We ran r2SCAN+U on rhombohedral Mg2MnHfO6 (R3) and found that its average on-site force constant of Mg is 171 N/m, its average on-site force constant of Mn is 439 N/m, its average on-site force constant of Hf is 381 N/m and its average on-site force constant of O is 219 N/m.